Computed values

According to r²SCAN+rVV10, Pmn21 TaIrTe4(001) on I-42d CuInSe2(101) has a closest atomic contact across the interface of 2.58 angstrom and an interface dipole Δ of -0.38 eV.

At the r²SCAN+rVV10 level, orthorhombic SrN6(113) covered by monoclinic TaAs2(20-1) shows a closest atomic contact across the interface of 2.16 angstrom and an interface dipole Δ of 1.21 eV.

At the r²SCAN+rVV10 level, NaCl-type NaI(110) covered by face-centered cubic Al(100), fit 4 shows a closest atomic contact across the interface of 3.23 angstrom and an interface dipole Δ of 0.431 eV.

At the r²SCAN+rVV10 level, tetragonal GeO2(100) covered by cuprite Cu2O(110) shows a closest atomic contact across the interface of 1.87 angstrom and an interface dipole Δ of -1.21 eV.

At the r²SCAN+rVV10 level, tetragonal Cu2HgSiTe4(110) covered by cubic C(110) shows a closest atomic contact across the interface of 2.01 angstrom.

According to r²SCAN+rVV10, Fm-3m NbN(100) on C2/c SrGeO3(10-1) has a closest atomic contact across the interface of 1.88 angstrom and an interface dipole Δ of -0.265 eV.

According to r²SCAN+rVV10, P42/mnm RuO2(101) on I-43m Li3NbO4(110) has a closest atomic contact across the interface of 1.96 angstrom and an interface dipole Δ of 0.60 eV.

At the r²SCAN+rVV10 level, rhombohedral MoS2(0001) covered by hexagonal AuSn(10-10) shows a closest atomic contact across the interface of 2.83 angstrom and an interface dipole Δ of -0.38 eV.

At the r²SCAN+rVV10 level, tetragonal MgAs4(101) covered by cubic ScAs(100) shows a closest atomic contact across the interface of 2.46 angstrom and an interface dipole Δ of -0.130 eV.

According to r²SCAN+rVV10, P42/mnm TiO2(110) on R-3m CuRhO2(10-14), fit 2 has a closest atomic contact across the interface of 1.83 angstrom.

According to r²SCAN+rVV10, tetragonal Ca4As2O(001) covered by tetragonal NbP(001) has a closest atomic contact across the interface of 3.03 angstrom and an interface dipole Δ of 2.61 eV.

According to r²SCAN+rVV10, P63/mmc Ti(0001) on R3m Sb2TeSe2(0001) has a closest atomic contact across the interface of 2.60 angstrom.

At the r²SCAN+rVV10 level, trigonal GeO2(10-10) covered by monoclinic MoO2(10-1), fit 2 shows a closest atomic contact across the interface of 1.79 angstrom and an interface dipole Δ of -1.06 eV.

According to r²SCAN+rVV10, cubic InP(110) covered by body-centered cubic K(110) has a closest atomic contact across the interface of 3.10 angstrom and an interface dipole Δ of -1.63 eV.

At the r²SCAN+rVV10 level, I4/mmm In(110) on Fm-3m SrS(100) shows a closest atomic contact across the interface of 2.79 angstrom and an interface dipole Δ of 1.05 eV.

At the r²SCAN+rVV10 level, Fm-3m Cu(111) on Cmce P(010) shows a closest atomic contact across the interface of 2.31 angstrom and an interface dipole Δ of 0.33 eV.

According to r²SCAN+rVV10, rhombohedral CaPdF6(01-12) covered by hexagonal VB2(10-11) has a closest atomic contact across the interface of 1.36 angstrom and an interface dipole Δ of -2.01 eV.

At the r²SCAN+rVV10 level, Fm-3m TiN(100) on I4/mmm Ba2ZnN2(001) shows a closest atomic contact across the interface of 1.89 angstrom.

According to r²SCAN+rVV10, monoclinic ZrSe3(001) covered by hexagonal Hf(0001) has a closest atomic contact across the interface of 2.53 angstrom and an interface dipole Δ of -0.08 eV.

At the r²SCAN+rVV10 level, α-GaF3(10-14) covered by face-centered cubic Al(111), fit 2 shows a closest atomic contact across the interface of 1.76 angstrom and an interface dipole Δ of -3.57 eV.

At the r²SCAN+rVV10 level, orthorhombic TlF(100) covered by cubic LuRh2(100) shows a closest atomic contact across the interface of 2.10 angstrom and an interface dipole Δ of 0.59 eV.

According to r²SCAN+rVV10, rhombohedral BaTiF6(11-20) covered by monoclinic MoTe2(001) has a closest atomic contact across the interface of 3.03 angstrom and an interface dipole Δ of -0.0459 eV.

According to r²SCAN+rVV10, hexagonal GaS(0001) covered by orthorhombic V3B4(001) has a closest atomic contact across the interface of 2.35 angstrom and an interface dipole Δ of -0.23 eV.

According to r²SCAN+rVV10, tetragonal Pr2O2Te(103) covered by monoclinic Hf2Te(100) has a closest atomic contact across the interface of 2.03 angstrom and an interface dipole Δ of 1.25 eV.

At the r²SCAN+rVV10 level, tetragonal LuPO4(100) covered by fcc Cu(111) shows a closest atomic contact across the interface of 2.05 angstrom and an interface dipole Δ of 0.52 eV.

At the r²SCAN+rVV10 level, Cmcm YSi(010) on P4/mmm Ca3BN3(100) shows a closest atomic contact across the interface of 2.18 angstrom and an interface dipole Δ of 1.16 eV.

At the r²SCAN+rVV10 level, tetragonal Zr3GeO8(001) covered by fcc Co(100) shows a closest atomic contact across the interface of 2.01 angstrom and an interface dipole Δ of 0.06 eV.

At the r²SCAN+rVV10 level, body-centered cubic W(110) covered by tetragonal TaP(001) shows a closest atomic contact across the interface of 2.57 angstrom.

At the r²SCAN+rVV10 level, orthorhombic InOF(011) covered by SiO2(110) [I-42d] shows a closest atomic contact across the interface of 1.64 angstrom.

At the r²SCAN+rVV10 level, P4/mmm FePt(001) on Fm-3m VN(100) shows a closest atomic contact across the interface of 1.91 angstrom.

According to r²SCAN+rVV10, tetragonal InGaSb2(100) [zincblende (110)] covered by orthorhombic MoGe2(001) has a closest atomic contact across the interface of 2.67 angstrom and an interface dipole Δ of 0.0246 eV.

According to r²SCAN+rVV10, P213 CoSi(100) on Amm2 BaTiO3(100) has a closest atomic contact across the interface of 1.70 angstrom and an interface dipole Δ of 0.34 eV.